Within GGA-PBEsol, half-Heusler NiTiGe (F-43m, No. 216) is found to have a unit cell volume (12 atoms) of 174.9 Å³.